Calculated properties

compound, space group, functional, remark, magnetic moment [μB per formula unit]
trigonal silver bismuth sulfide, "P3m1, trigonal", r²SCAN, -, 0.00
CrIrO4, P2/c, r2SCAN+U, -, 1.03
orthorhombic tantalum vanadium cobalt carbide Ta6V3Co3C2, "Imm2, orthorhombic", r²SCAN, -, 3.72
orthorhombic yttrium cobalt germanide YCo4Ge, "Cmmm, orthorhombic", r²SCAN, -, 0.00
monoclinic copper cobalt fluoride CuCo2F9, "C2, monoclinic", r2SCAN+U, -, 0.00
monoclinic CdCrGeO5, "C2/c, monoclinic", PBE+U, another spin order may be lower, 2.0
cubic yttrium manganese sulfide Y2MnS4, "Fd-3m, cubic", rSCAN, other calculations of this phase find no net moment, 5.00
cubic Al-Mn compound Al2Mn, "Fm-3m, cubic", r²SCAN, another spin order may be lower, 3.36
monoclinic zinc zirconium titanium nitride Zn2ZrTiN4, "Pc, monoclinic", HSE06+D3, -, 0.00
cubic Zr8BC7, "Fm-3m, cubic", r²SCAN, -, 0.00
MgTi4S7, P-3m1, r2SCAN+rVV10, the magnetic order is undecided, 0.00
cubic Fe-Ru compound FeRu7, "Fm-3m, cubic", r²SCAN, another spin order may be lower, 2.10
trigonal NaNi3O6Br, "P3, trigonal", r2SCAN+rVV10, -, 0.00
orthorhombic scandium tungsten oxide Sc2WO6, "Pnma, orthorhombic", r²SCAN, -, 0.00
tetragonal Gd-Ag compound GdAg2, "I4/mmm, tetragonal", r²SCAN, in its own antiferromagnetic order, 0.00
monoclinic Ta-Cr-Fe-Ru compound Ta2CrFeRu2, "C2/m, monoclinic", GGA-PBEsol, another spin order may be lower, 1.06
trigonal zirconium iron copper phosphide Zr3Fe2Cu2P4, "P-3m1, trigonal", r²SCAN, -, 0.00
rhombohedral CoHPO3, "R-3, rhombohedral", r2SCAN+U+rVV10, the magnetic order is undecided, 0.00
ZnGa2GeN4, Pmn21, r2SCAN+rVV10, -, 0.00
Mn3RuIr2Si3, Amm2, r²SCAN, -, 12.4
orthorhombic thallium tantalum niobium oxide Tl2TaNbO6, "Imma, orthorhombic", HSE06, -, 0.00
tetragonal TmBi2O4Cl, "P4/mmm, tetragonal", r2SCAN+rVV10, 4f moments left out, 0.00
monoclinic Fe-Pt-Ni compound Fe3PtNi8, "C2/m, monoclinic", r²SCAN, another spin order may be lower, 15.69
MoSi2-type Au2Al, -, r2SCAN+rVV10, -, 0.00
In2S3, R-3c, HSE06, -, 0.00
tetragonal manganese cobalt cadmium silicide MnCoCdSi, "P4mm, tetragonal", r2SCAN+rVV10, another spin order may be lower, 2.78
Ba2LaRuO6, C2/m, r²SCAN, -, 0.00
triclinic C20H16Br4FeS8Se8, "P-1, triclinic", rVV10, another spin order may be lower, 4.71
MnPtO4, Cmmm, r²SCAN, -, 0.00
LiVH4, I41md, revPBE, not the ground state, 2.00
cubic thorium iridium antimonide ThIrSb, "F-43m, cubic", GGA-PBE, -, 0.00
orthorhombic niobium oxyphosphate, "Cmc2_1, orthorhombic", r²SCAN, -, 0.00